formula & symmetry & method & formation energy [eV per atom] \\
\hline
rhombohedral ScHf$_{3}$Al$_{8}$ & R3m, No. 160 & r²SCAN & -0.51 \\